## Nb3Ge(100) (Pm-3n) grown on ZrRu(100) (Pm-3m)
r²SCAN+rVV10 results
ideal work of separation (W_sep): 4.72 J/m2
shortest interatomic distance across the interface: 2.46 Å
contact potential: -0.349 eV

## CaI2(0001) (P-3m1) grown on CaCd2Sb2(0001) (P-3m1)
r²SCAN+rVV10 results
ideal work of separation (W_sep): 0.249 J/m2
shortest interatomic distance across the interface: 3.34 Å
potential step due to the interface dipole: -0.831 eV

## Pm-3m NdZn(100) on P63/mmc RhTe(10-10)
r²SCAN+rVV10 results
ideal work of separation (W_sep): 2.39 J/m2
shortest interatomic distance across the interface: 2.65 Å
contact potential: -1.82 eV

## P-3m1 MgCl2(0001) on C2/c CaGa4O7(100)
r²SCAN+rVV10 results
ideal work of separation (W_sep): 0.232 J/m2
shortest interatomic distance across the interface: 2.96 Å
potential step due to the interface dipole: -0.406 eV

## Mg(0001) (P63/mmc) grown on BaMoO3(111) (Pm-3m)
r²SCAN+rVV10 results
ideal work of separation (W_sep): 1.58 J/m2
shortest interatomic distance across the interface: 2.24 Å
contact potential: -0.134 eV

## Ru(0001)/PtSi(011) stack
r²SCAN+rVV10 results
remark: this method failed its lab check
separation work: 3.75 J/m2
work of adhesion Wad (at most 2γ_metal): 3.75 J/m2
contact angle (CA): 81 deg

## InBi(001) (P4/nmm) grown on SrS(100) (Fm-3m)
r²SCAN+rVV10 results
remark: this method failed a lab check: work of separation
ideal work of separation (W_sep): 0.293 J/m2

## YGe(010) (Cmcm) grown on BaB2Se6(001) (Cmce)
r²SCAN+rVV10 results
remark: this method failed a lab check: work of separation
ideal work of separation (W_sep): 1.47 J/m2

## Co2Al9(001) (P21/c) grown on FeSi(100) (P213)
r²SCAN+rVV10 results
remark: this method failed a lab check: work of separation
ideal work of separation (W_sep): 3.93 J/m2

## Ag3Sn(100) (Pmmn) grown on Sc5Si3(10-10) (P63/mcm)
r²SCAN+rVV10 results
ideal work of separation (W_sep): 2.38 J/m2
shortest interatomic distance across the interface: 2.53 Å
contact potential: 1.37 eV

## V3Sn(100) (Pm-3n) grown on AlN(10-10) (P63mc)
r²SCAN+rVV10 results
remark: this method failed a lab check: work of separation
ideal work of separation (W_sep): 2.71 J/m2

## TmTl(110) (Pm-3m) grown on ZnGeN2(010) (Pna21)
r²SCAN+rVV10 results
remark: this method failed a lab check: work of separation
ideal work of separation (W_sep): 2.25 J/m2

## Co(10-10) (P63/mmc) grown on LaOF(101) (P4/nmm)
r²SCAN+rVV10 results
remark: this method failed a lab check: work of separation
ideal work of separation (W_sep): 1.36 J/m2

## Cs2PtC2(11-20) (P-3m1) grown on Al2O3(01-12) (R-3c)
r²SCAN+rVV10 results
ideal work of separation (W_sep): 0.772 J/m2
shortest interatomic distance across the interface: 2.59 Å
potential step due to the interface dipole: -2.05 eV

## NbSb2(001) (C2/m) grown on Mo2C(111) (Pbcn)
r²SCAN+rVV10 results
ideal work of separation (W_sep): 3.51 J/m2
shortest interatomic distance across the interface: 2.26 Å
contact potential: -0.40 eV

## Tl(10-10) (P63/mmc) grown on LaCuOS(001) (P4/nmm)
r²SCAN+rVV10 results
remark: this method failed a lab check: work of separation
ideal work of separation (W_sep): 0.994 J/m2

## P63/mmc MoSe2(0001) on Cmcm SnSe(010)
r²SCAN+rVV10 results
ideal work of separation (W_sep): 0.42 J/m2
shortest interatomic distance across the interface: 3.49 Å
potential step due to the interface dipole: 0.16 eV

## I4/mmm Hf3Te2(001) on I4/mcm Ir3Si(001)
r²SCAN+rVV10 results
ideal work of separation (W_sep): 2.06 J/m2
shortest interatomic distance across the interface: 2.75 Å
contact potential: -1.20 eV

## Fm-3m SrF2(111) on R-3m RbHoSe2(0001)
r²SCAN+rVV10 results
ideal work of separation (W_sep): 0.238 J/m2
shortest interatomic distance across the interface: 3.01 Å
potential step due to the interface dipole: 0.874 eV

## Co2AlSi2(11-20) (P-3m1) grown on ScN(100) (Fm-3m)
r²SCAN+rVV10 results
remark: this method failed a lab check: work of separation
ideal work of separation (W_sep): 2.01 J/m2

## MgF2(110) (P42/mnm) grown on HfO2(100) (P42/nmc)
r²SCAN+rVV10 results
ideal work of separation (W_sep): 0.882 J/m2
shortest interatomic distance across the interface: 2.06 Å
potential step due to the interface dipole: 1.52 eV

## CuBr(110) (F-43m) grown on CuInSe2(110) (I-42d)
r²SCAN+rVV10 results
ideal work of adhesion: 0.66 J/m2
shortest interatomic distance across the interface: 2.32 Å
interface dipole barrier: 0.00 eV

## Al(110) (Fm-3m) grown on Mg2V2O7(001) (P-1), lattice match 3
r²SCAN+rVV10 results
remark: this method failed a lab check: work of separation
ideal work of separation (W_sep): 1.11 J/m2

## FeNi(100) (P4/mmm) grown on Si2CN4(100) (Aea2)
r²SCAN+rVV10 results
remark: this method failed a lab check: work of separation
ideal work of separation (W_sep): 1.88 J/m2

## CaPtO3(010) (Cmcm) grown on ZrO2(111) (Fm-3m)
r²SCAN+rVV10 results
ideal work of separation (W_sep): 1.59 J/m2
shortest interatomic distance across the interface: 2.05 Å
potential step due to the interface dipole: 1.92 eV

## Fm-3m Ag(100) on I4/mmm Ba2ZrO4(001)
r²SCAN+rVV10 results
remark: this method failed a lab check: work of separation
ideal work of separation (W_sep): 0.736 J/m2

## Ag(110) (Fm-3m) grown on Ta(110) (Im-3m)
r²SCAN+rVV10 results
ideal work of separation (W_sep): 3.09 J/m2
shortest interatomic distance across the interface: 2.73 Å
contact potential: -0.73 eV

## CoPt(001) (P4/mmm) grown on AlAs(100) (F-43m)
r²SCAN+rVV10 results
remark: this method failed a lab check: work of separation
ideal work of separation (W_sep): 3.05 J/m2

## P63/mmc Ru(10-11) on Fd-3m C(100)
r²SCAN+rVV10 results
remark: this method failed a lab check: work of separation
ideal work of separation (W_sep): 4.93 J/m2

## I-42d MgGeAs2(001) on P63/mmc InGaO3(11-20)
r²SCAN+rVV10 results
ideal work of separation (W_sep): 1.72 J/m2
shortest interatomic distance across the interface: 1.92 Å

## Ru(10-11) (P63/mmc) grown on 6H SiC(10-10)
r²SCAN+rVV10 results
remark: this method failed a lab check: work of separation
ideal work of separation (W_sep): 4.12 J/m2

## LiF(100) (Fm-3m) grown on Mg2NF(001) (I41/amd)
r²SCAN+rVV10 results
ideal work of separation (W_sep): 1.27 J/m2
shortest interatomic distance across the interface: 2.01 Å
potential step due to the interface dipole: -0.440 eV